First-principles data

r²SCAN+U run on Nb2Ti2Cu3O12 in C2/m, No. 12 finished: magnetization M = 0.0 μB/atom
r2SCAN meta-GGA run on Zn4RhZr in F-43m, No. 216 finished: average QTAIM atomic volume of Zr = 14.3 Å³, average QTAIM atomic volume of Rh = 20.0 Å³, average QTAIM atomic volume of Zn = 13.4 Å³
r²SCAN+U run on V2LiO5 in Pmn2_1, No. 31 finished: G = 30.5 GPa, tensile modulus = 78.6 GPa, ν = 0.29, density = 3.32 g cm⁻³, bulk modulus under hydrostatic loading = 45.7 GPa, universal anisotropic index = 2.0
r2SCAN meta-GGA run on AlAu3Ag7 in P3m1, No. 156 finished: Im ε_inter at ħω = 3 eV = 4.1, Im ε_inter at ħω = 5 eV = 4.1
MS1 run on SbGaO2S in P4mm, No. 99 finished: volume = 16 Å³ per atom
r2SCAN meta-GGA run on Al2Cu2NiMn in P4/mmm, No. 123 finished: G = 69 GPa, tensile modulus = 177 GPa
r2SCAN meta-GGA run on Ni2Np in Fd-3m, No. 227 finished: unscreened Drude plasma energy = 2.12 eV, lowest-energy plasmon = 14.23 eV, −ε′/ε″ (633 nm) = 0.01, solar absorptance α_s (opaque) = 38 %, visible light transmittance of a 10 nm film = 17 %, interband ε_2 averaged over 800–2500 nm = 59
r2SCAN meta-GGA run on GaSiO3 in P-31m, No. 162 finished: formation enthalpy = -2.5 eV per atom
r2SCAN meta-GGA run on Al4Sc3 in Immm, No. 71 finished: interband ε_2 averaged over 800–2500 nm = 31
DFT (PBEsol) run on AgRh in P-3m1, No. 164, keeping the RhPd lattice finished: product of resistivity and electron mean free path in the ab plane = 6.688 10⁻¹⁶ Ω m², ρλ along the c-axis = 11.09 10⁻¹⁶ Ω m²
r²SCAN+rVV10 run on film of orthorhombic NiGe(001) on hexagonal BN(0001) (remark: this method failed a lab check: work of separation) finished: W_sep = 0.35 J m⁻²
HSE06 hybrid DFT run on Ba3SrTi4O12 in I4mm, (110) surface, ending in half a plane of O over BaSrTi2O2, from the bulk band edges finished: E_vac − E_CBM = 3.5 eV
r2SCAN meta-GGA run on WIr8 in I4/mmm finished: minimum Ir–Ir interatomic distance = 2.66 Å, W–Ir nearest-neighbor distance = 2.69 Å
HSE06 hybrid DFT run on MnCs2F4 in I4/mmm, No. 139 finished: calculated band-gap energy = 5.2 eV
r2SCAN meta-GGA run on HfZrCu in Cmcm finished: Hf 5d partial density of states at the Fermi level per eV per Hf atom = 0.45, Zr 4d partial density of states at the Fermi level per eV per Zr atom = 0.48, Cu 3d partial density of states at the Fermi level per eV per Cu atom = 0.072
G0W0+BSE run on SnSi4O9 in C2, No. 5 finished: electron–hole binding energy of the lowest direct excitonic state = 0.762 eV, first bright exciton energy E_X = 4.556 eV, refractive index at λ = 589 nm from the Bethe–Salpeter equation = 1.911
r²SCAN+rVV10 and r²SCAN run on MgSr2Sb2 in Cmc2_1, No. 36 finished: C44 = 18.2 GPa, C55 = 29.7 GPa, C66 = 32.0 GPa
r²SCAN+rVV10 run on Ag2SbTe2 in P-1, No. 2 finished: Ag 4d partial density of states at the Fermi level per eV per Ag atom = 0.003, Sb 5s partial density of states at the Fermi level per eV per Sb atom = 0.00, Sb 5p partial density of states at the Fermi level per eV per Sb atom = 0.005, Te 5s partial density of states at the Fermi level per eV per Te atom = 0.00, Te 5p partial density of states at the Fermi level per eV per Te atom = 0.015
r²SCAN+SOC run on Sn5CaTe6 in C2/m, No. 12, positive charge carriers (holes) (remark: The undoped crystal's own electrons and holes change the coefficient by 10 μV/K or more up to 10¹⁸ per cm³ at 600 K and up to 10¹⁹ at 900 K, and the second set's often at heavier doping and lower temperature too. Those values hang on the gap, and on giving electrons and holes the same relaxation time. r2SCAN usually makes a gap too narrow. HSE06 gives these bands a gap of 0.51 eV) finished: thermopower at 900 K for a doping level of 1e+18 cm⁻³ = 96 μV K⁻¹, thermopower at 900 K for a doping level of 1e+19 cm⁻³ = 311 μV K⁻¹, thermopower at 900 K for a doping level of 1e+20 cm⁻³ = 225 μV K⁻¹, thermopower at 900 K for a doping level of 1e+21 cm⁻³ = 89 μV K⁻¹
r2SCAN meta-GGA run on In5Co2Zr4 in P2/m, No. 10 finished: Zr 4d partial density of states at the Fermi level per eV per Zr atom = 0.49, Co 3d partial density of states at the Fermi level per eV per Co atom = 0.27, In 5s partial density of states at the Fermi level per eV per In atom = 0.015, In 5p partial density of states at the Fermi level per eV per In atom = 0.18
HSE06 hybrid DFT run on MnCs3Cl7 in P4/mbm, No. 127 finished: calculated direct gap E_g^dir = 1.89 eV
r2SCAN meta-GGA run on Ru3NiP2 in Pmc2_1, No. 26 finished: mean atoms-in-molecules (AIM) charge on Ni = 0.28 e, mean atoms-in-molecules (AIM) charge on Ru = 0.04 e, mean atoms-in-molecules (AIM) charge on P = -0.20 e
r2SCAN meta-GGA run on C13HF9N2 in P-1, No. 2 finished: r²SCAN energy gap without spin-orbit interaction = 3.22 eV
DFT (PBEsol) run on Ba2SrPbPt2O6 in Cm, +1.6% biaxial strain in the (010) plane finished: lowest zone-center optical phonon frequency (negative if imaginary) = 31.78 cm^-1